First-principles data

With HSE06 with spin–orbit coupling, we obtain for electrons in MgHg2Se3 [Imm2] a thermoelectric power at 600 K and a carrier density of 1e+18 cm⁻³ of -285 μV/K and a thermoelectric power at 600 K and a carrier density of 1e+19 cm⁻³ of -120 μV/K.

Calculations on conduction-band electrons in Ag2S [P2_12_12_1, orthorhombic] with HSE06 with spin–orbit coupling yield a thermoelectric power at 600 K and a carrier density of 1e+18 cm⁻³ of -107 μV/K, a thermoelectric power at 600 K and a carrier density of 1e+19 cm⁻³ of -133 μV/K and a thermoelectric power at 600 K and a carrier density of 1e+20 cm⁻³ of -52 μV/K.

With hybrid DFT (HSE06), we obtain for p-type transport in Er(OH)2Cl [P2_1/m, monoclinic] a thermoelectric power at 600 K and a carrier density of 1e+18 cm⁻³ of 693 μV/K, a thermoelectric power at 600 K and a carrier density of 1e+19 cm⁻³ of 495 μV/K, a thermoelectric power at 600 K and a carrier density of 1e+20 cm⁻³ of 301 μV/K and a thermoelectric power at 600 K and a carrier density of 1e+21 cm⁻³ of 134 μV/K.

With r2SCAN with spin–orbit coupling, we obtain for p-type transport in Au3P11 [Cm, monoclinic] (remark: The undoped crystal's own electrons and holes change the coefficient by 10 μV/K or more up to 10¹⁸ per cm³ at 900 K, and the second set's often at heavier doping and lower temperature too. Those values hang on the gap, and on giving electrons and holes the same relaxation time. r2SCAN usually makes a gap too narrow. HSE06 gives these bands a gap of 1.06 eV) a thermoelectric power at 600 K and a carrier density of 1e+18 cm⁻³ of 442 μV/K, a thermoelectric power at 600 K and a carrier density of 1e+19 cm⁻³ of 253 μV/K and a thermoelectric power at 600 K and a carrier density of 1e+20 cm⁻³ of 96 μV/K.

With r2SCAN with spin–orbit coupling, we obtain for conduction-band electrons in ZnSb2O6 [P4_2/mnm, tetragonal] a thermoelectric power at 600 K and a carrier density of 1e+18 cm⁻³ of -407 μV/K, a thermoelectric power at 600 K and a carrier density of 1e+19 cm⁻³ of -216 μV/K and a thermoelectric power at 600 K and a carrier density of 1e+20 cm⁻³ of -72 μV/K.

Calculations on p-type transport in KTlO [C2/m, monoclinic] with r2SCAN with spin–orbit coupling yield a thermoelectric power at 600 K and a carrier density of 1e+18 cm⁻³ of 720 μV/K, a thermoelectric power at 600 K and a carrier density of 1e+19 cm⁻³ of 522 μV/K, a thermoelectric power at 600 K and a carrier density of 1e+20 cm⁻³ of 326 μV/K and a thermoelectric power at 600 K and a carrier density of 1e+21 cm⁻³ of 145 μV/K.

With r2SCAN with spin–orbit coupling, we obtain for conduction-band electrons in KBiP2S6 [P2_1, monoclinic] a thermoelectric power at 600 K and a carrier density of 1e+18 cm⁻³ of -701 μV/K, a thermoelectric power at 600 K and a carrier density of 1e+19 cm⁻³ of -502 μV/K, a thermoelectric power at 600 K and a carrier density of 1e+20 cm⁻³ of -303 μV/K and a thermoelectric power at 600 K and a carrier density of 1e+21 cm⁻³ of -98 μV/K.

Calculations on conduction-band electrons in AgSeF5 [Cc, monoclinic] with r2SCAN with spin–orbit coupling yield a thermoelectric power at 600 K and a carrier density of 1e+18 cm⁻³ of -691 μV/K, a thermoelectric power at 600 K and a carrier density of 1e+19 cm⁻³ of -493 μV/K, a thermoelectric power at 600 K and a carrier density of 1e+20 cm⁻³ of -297 μV/K and a thermoelectric power at 600 K and a carrier density of 1e+21 cm⁻³ of -120 μV/K.

Calculations on p-type transport in monoclinic Sr2ScSbO6 with r2SCAN with spin–orbit coupling yield a thermoelectric power at 600 K and a carrier density of 1e+18 cm⁻³ of 821 μV/K, a thermoelectric power at 600 K and a carrier density of 1e+19 cm⁻³ of 622 μV/K, a thermoelectric power at 600 K and a carrier density of 1e+20 cm⁻³ of 424 μV/K and a thermoelectric power at 600 K and a carrier density of 1e+21 cm⁻³ of 228 μV/K.

Calculations on conduction-band electrons in In3AlSb4 [P-43m, cubic] with HSE06 with spin–orbit coupling yield a thermoelectric power at 600 K and a carrier density of 1e+18 cm⁻³ of -210 μV/K, a thermoelectric power at 600 K and a carrier density of 1e+19 cm⁻³ of -109 μV/K and a thermoelectric power at 600 K and a carrier density of 1e+20 cm⁻³ of -111 μV/K.

With r2SCAN with spin–orbit coupling, we obtain for holes in LaScGeO5 [C2/c] a thermoelectric power at 600 K and a carrier density of 1e+18 cm⁻³ of 797 μV/K, a thermoelectric power at 600 K and a carrier density of 1e+19 cm⁻³ of 599 μV/K, a thermoelectric power at 600 K and a carrier density of 1e+20 cm⁻³ of 403 μV/K and a thermoelectric power at 600 K and a carrier density of 1e+21 cm⁻³ of 221 μV/K.

With r2SCAN with spin–orbit coupling, we obtain for electrons in InGeTe3 [P-31m] (remark: The undoped crystal's own electrons and holes change the coefficient by 10 μV/K or more up to 10¹⁸ per cm³ at 600 K and up to 10¹⁹ at 900 K, and the second set's often at heavier doping and lower temperature too. Those values hang on the gap, and on giving electrons and holes the same relaxation time. r2SCAN usually makes a gap too narrow. HSE06 gives these bands a gap of 0.78 eV) a thermoelectric power at 600 K and a carrier density of 1e+18 cm⁻³ of -516 μV/K, a thermoelectric power at 600 K and a carrier density of 1e+19 cm⁻³ of -381 μV/K, a thermoelectric power at 600 K and a carrier density of 1e+20 cm⁻³ of -199 μV/K and a thermoelectric power at 600 K and a carrier density of 1e+21 cm⁻³ of -59 μV/K.